According to r2SCAN, monoclinic CaTaNb2O8 (calcium tantalum niobium oxide) (space group Cm) has a unit cell volume (Z = 2) of 345.5 Å³.

According to r2SCAN, NaGaTe2 (space group I4/mcm) has a unit cell volume (16 atoms) of 466.1 Å³.

At the r2SCAN level, orthorhombic Fe3Ir13 intermetallic (space group Amm2) shows a unit cell volume of 444.8 Å³ and a number of atoms in the cell of 32.

At the r2SCAN+rVV10 level, orthorhombic ZnMoO2F4 (space group Pmn21) shows a unit cell volume of 213.4 Å³ and a number of atoms in the cell of 16.

According to MACE-MPA-0 (machine-learned potential), tetragonal LiBaGaP2 (lithium barium gallium phosphide) (space group I-4m2) has a unit cell volume (10 atoms) of 219.3 Å³ and a volume per atom of 21.93 Å³.

According to PBE, Au (space group Fm-3m) has a unit cell volume of 71.77 Å³ and a number of atoms in the cell of 4.

According to SCAN+rVV10, TaRuIrAl (space group Pmmm) has a unit cell volume of 57.85 Å³ and a number of atoms in the cell of 4.

According to Stillinger-Weber (force field), orthorhombic CdHg3STe3 (space group Amm2) has a unit cell volume of 501.5 Å³, a number of atoms in the cell of 16 and a volume per atom of 31.35 Å³.

According to r2SCAN, ThFe5 (space group P6/mmm) has a unit cell volume (6 atoms) of 91.56 Å³ and a volume per atom of 15.26 Å³.

At the LDA level, rhombohedral MgCN2 (space group R-3m) shows a unit cell volume (hexagonal axes) of 125.3 Å³ and a number of atoms in the cell of 12.

According to AM05, monoclinic Ca2AgBiTe4 (calcium silver bismuth telluride) (space group P2/m) has a unit cell volume of 245.8 Å³ and a number of atoms in the cell of 8.

At the PET-MAD-S 1.6+D3(BJ) (machine-learned potential) level, tetragonal Al5P4As (space group I-4) shows a unit cell volume of 413.6 Å³ and a number of atoms in the cell of 20.

At the r2SCAN level, ThScSb (space group I4/mmm) shows a unit cell volume (12 atoms) of 329.8 Å³.

At the r2SCAN level, Pb2MoO5 (space group C2/m) shows a unit cell volume of 559.7 Å³, a number of atoms in the cell of 32 and a volume per atom of 17.49 Å³.

According to LDA, Ca2Ag2Al (space group Immm) has a unit cell volume of 224.7 Å³ and a number of formula units Z of 2.

According to PBEsol0, rhombohedral Ge6SnSSe6 (space group R3m) has a unit cell volume (hexagonal axes) of 949.0 Å³ and a number of atoms in the cell of 42.

At the r2SCAN level, Ag3Au7Zn2 (space group P2/m) shows a unit cell volume (Z = 1) of 211.7 Å³.

According to PBE, trigonal Al4Sb3As (space group P3m1) has a unit cell volume (8 atoms) of 228.2 Å³.

According to r2SCAN, Pb2SiO6 (space group Ibam) has a unit cell volume (Z = 4) of 601.9 Å³ and a volume per atom of 16.72 Å³.

According to PBEsol, orthorhombic La2Sc2InGa2N7 (space group Imm2) has a unit cell volume (Z = 2) of 361.4 Å³ and a volume per atom of 12.91 Å³.

At the PET-OMAD-S (machine-learned potential) level, orthorhombic CsAlSeS (space group Ama2) shows a unit cell volume of 557.3 Å³, a number of atoms in the cell of 16 and a volume per atom of 34.83 Å³.

According to r2SCAN+U, Mg2FeF6 (space group P42/mnm) has a unit cell volume (Z = 2) of 203.6 Å³ and a volume per atom of 11.31 Å³.

According to r2SCAN, tetragonal MnTi2O6 (manganese titanium oxide) (space group I41/amd) has a unit cell volume (36 atoms) of 397.1 Å³.

According to r2SCAN, tetragonal Hf3Mn2Ga intermetallic (space group P4/mmm) has a unit cell volume of 98.94 Å³ and a number of formula units Z of 1.

At the r2SCAN level, orthorhombic GaAsO4 (space group C2221) shows a unit cell volume of 355.7 Å³ and a number of formula units Z of 4.

According to PET-OMat-S (machine-learned potential), tetragonal K3In2I5 (potassium indium iodide) (space group I4/mmm) has a unit cell volume of 904.2 Å³ and a number of formula units Z of 2.

At the PET-OMat-S (machine-learned potential) level, Ru4IrCu3Al8 (space group Amm2) shows a unit cell volume of 431.7 Å³ and a number of formula units Z of 2.

At the SevenNet-0 (machine-learned potential) level, rutile TaO2 (space group P42/mnm) shows a unit cell volume (6 atoms) of 71.85 Å³ and a volume per atom of 11.98 Å³.

According to PBE+D3(BJ), bayerite H3AlO3 (space group P21/c) has a unit cell volume (28 atoms) of 201.5 Å³ and a volume per atom of 7.195 Å³.

According to PET-OMat-S (machine-learned potential), CuAu3Ag2Zn8 (space group Pm) has a unit cell volume of 234.4 Å³ and a number of formula units Z of 1.

According to r2SCAN, monoclinic TlBa2Sr2V3O12 (space group P21/m) has a unit cell volume of 700.0 Å³ and a number of formula units Z of 2.

According to PBEsol, trigonal SnSiGe2 (space group P3m1) has a unit cell volume of 298.2 Å³ and a number of atoms in the cell of 12.